First-principles data

1. Cmcm YSi(010) on Pnma FeB(210): r²SCAN+rVV10 work of separation 2.79 J/m², shortest distance across 2.61 Å, contact potential -2.68 eV
2. Pbcm TlF(201)/Fd$\bar{3}$m Si(110) interface, coincidence cell 2: r²SCAN+rVV10 work of separation 0.594 J/m², shortest distance across 1.66 Å, interface dipole -1.26 eV
3. I4/mmm Pa(112)/Fm$\bar{3}$m Cu(111) interface, coincidence cell 3: r²SCAN+rVV10 work of separation 3.19 J/m², shortest distance across 2.60 Å, contact potential -1.41 eV
4. Im$\bar{3}$m Na(100)/P$\bar{6}$m2 MoP(10$\bar{1}$1) interface: r²SCAN+rVV10 work of separation 1.39 J/m², shortest distance across 2.75 Å, contact potential -1.75 eV
5. Ibam SiSe$_{2}$(010)/F$\bar{4}$3m InAs(110) interface: r²SCAN+rVV10 work of separation 0.205 J/m², shortest distance across 3.25 Å, interface dipole -0.342 eV
6. I41/amd ThSiO4(110) on Pna21 CdP2(010): r²SCAN+rVV10 work of separation 0.552 J/m², shortest distance across 1.72 Å, interface dipole -0.0545 eV
7. P63/mmc Nb2GaC(0001) on Fm-3m Co(111): r²SCAN+rVV10 work of separation 4.89 J/m², shortest distance across 2.47 Å, contact potential -0.438 eV
8. P63/mmc Tb(10-11) on R-3m SrZrN2(10-14): r²SCAN+rVV10 (remark: this method failed a lab check: work of separation) work of separation 1.82 J/m²
9. R$\bar{3}$m RbErO$_{2}$(0001)/Imma Ca$_{3}$GeO(110) interface: r²SCAN+rVV10 work of separation 0.20 J/m², shortest distance across 3.83 Å, interface dipole -1.31 eV
10. C2/m BaBiO$_{3}$(20$\bar{1}$)/P$\bar{3}$m1 MgCl$_{2}$(0001) interface: r²SCAN+rVV10 work of separation 0.160 J/m², shortest distance across 3.41 Å, interface dipole 0.0939 eV
11. R32 Ni$_{3}$S$_{2}$(10$\bar{1}$1)/Pna2$_{1}$ BiInO$_{3}$(110) interface: r²SCAN+rVV10 (remark: this method failed a lab check: work of separation) work of separation 0.68 J/m²
12. P6/mmm TaB$_{2}$(0001)/Fm$\bar{3}$m ZrO$_{2}$(111) interface: r²SCAN+rVV10 (remark: this method failed a lab check: work of separation) work of separation 1.70 J/m²
13. P4/mmm TiAlN$_{2}$(001) [rock salt (100)]/P$\bar{6}$2m SrAs(10$\bar{1}$0) interface: r²SCAN+rVV10 (remark: this method failed a lab check: work of separation) work of separation 1.13 J/m²
14. Fm-3m HfB12(110) on Ia-3 Y2O3(110): r²SCAN+rVV10 (remark: this method failed a lab check: work of separation) work of separation 2.65 J/m²
15. P$\bar{4}$m2 CdZnTe$_{2}$(100) [zincblende (110)]/P$\bar{3}$m1 HfSe$_{2}$(0001) interface: r²SCAN+rVV10 work of separation 0.193 J/m², shortest distance across 3.51 Å, interface dipole -0.0462 eV
16. Pm-3m BaNbO3(110) on Pm-3n W(110): r²SCAN+rVV10 work of separation 2.27 J/m², shortest distance across 1.97 Å, contact potential -1.72 eV
17. P6$_{3}$/mmc Co(10$\bar{1}$1)/Imma MgB$_{7}$(011) interface: r²SCAN+rVV10 (remark: this method failed a lab check: work of separation) work of separation 4.03 J/m²
18. Cmcm Zr$_{3}$AlN(010)/P6$_{3}$/mcm Hf$_{5}$Ge$_{3}$(10$\bar{1}$0) interface: r²SCAN+rVV10 work of separation 3.81 J/m², shortest distance across 2.87 Å, contact potential 0.272 eV
19. Pd(111) on a fluorite-type CdF$_{2}$(111) substrate: r²SCAN+rVV10 (remark: this method failed a lab check: a work of adhesion's change between two substrates) work of separation 0.82 J/m², work of adhesion (at most twice the metal's surface energy) 0.82 J/m², contact angle 125 degrees
20. P6$_{3}$22 BaAl$_{2}$O$_{4}$(0001)/P2$_{1}$/c La$_{2}$Si$_{2}$O$_{7}$(001) interface: r²SCAN+rVV10 work of separation 2.00 J/m², shortest distance across 1.75 Å, interface dipole -0.18 eV
21. Cu(111) on MgO(001) (rock salt structure): r²SCAN+rVV10 (remark: this method failed a lab check: a work of adhesion's change between two substrates) work of separation 0.83 J/m², work of adhesion (at most twice the metal's surface energy) 0.83 J/m², contact angle 124 degrees; vs lab value: Cu on MgO: work of adhesion = 1.92 J/m² ((100) face, 298 K, solid 7 ML Cu film, roughness factor taken as 1.14, adsorption calorimetry)
22. P$\bar{3}$m1 MgBr$_{2}$(0001)/Pnma YCuS$_{2}$(100) interface, coincidence cell 2: r²SCAN+rVV10 work of separation 0.163 J/m², shortest distance across 3.34 Å, interface dipole -0.103 eV
23. Pca2$_{1}$ ZrO$_{2}$(210)/P2$_{1}$ HfZrO$_{4}$(102) [ferroelectric hafnia (210)] interface, coincidence cell 3: r²SCAN+rVV10 work of separation 3.53 J/m², shortest distance across 2.11 Å, interface dipole -0.0575 eV
24. Ni(001) on a ZrO$_{2}$($\bar{1}$11) (baddeleyite type) substrate: r²SCAN+rVV10 (remark: this method failed a lab check: a work of adhesion's change between two substrates) work of separation 1.63 J/m², work of adhesion (at most twice the metal's surface energy) 1.63 J/m², contact angle 116 degrees; vs lab value: Ni on ZrO2: work of adhesion = 0.9 J/m² (liquid metal)
25. Fm$\bar{3}$m CaF$_{2}$(110)/P2/c GdTaO$_{4}$(010) interface, coincidence cell 2: r²SCAN+rVV10 work of separation 0.808 J/m², shortest distance across 2.18 Å, interface dipole -1.43 eV
26. F$\bar{4}$3m InP(110)/Fm$\bar{3}$m HfO$_{2}$(110) interface: r²SCAN+rVV10 work of separation 0.838 J/m², shortest distance across 2.07 Å, interface dipole 1.56 eV
27. Fm$\bar{3}$m Au(111)/P2$_{1}$/m PbTi$_{3}$O$_{7}$(001) interface: r²SCAN+rVV10 (remark: this method failed a lab check: work of separation) work of separation 0.675 J/m²
28. Fm-3m CsH(110) on Pnma LaGaO3(001): r²SCAN+rVV10 work of separation 0.95 J/m², shortest distance across 1.68 Å, interface dipole -2.40 eV
29. P6$_{3}$/mmc Sm(0001)/F$\bar{4}$3m ZnTe(110) interface: r²SCAN+rVV10 (remark: this method failed a lab check: work of separation) work of separation 1.75 J/m²
30. La(111) on SrO(110) (rock salt structure): r²SCAN+rVV10 (remark: this method failed its lab check) work of separation 1.54 J/m², work of adhesion (at most twice the metal's surface energy) 1.54 J/m², contact angle 36 degrees
31. R$\bar{3}$c AlF$_{3}$(0001)/R$\bar{3}$ CaSnO$_{3}$(0001) interface: r²SCAN+rVV10 work of separation 0.308 J/m², shortest distance across 2.39 Å, interface dipole 0.609 eV
32. Fm$\bar{3}$m AgCl(100)/P2$_{1}$/c Bi$_{2}$O$_{3}$(10$\bar{1}$) interface: r²SCAN+rVV10 work of separation 0.541 J/m², shortest distance across 2.19 Å, interface dipole 1.07 eV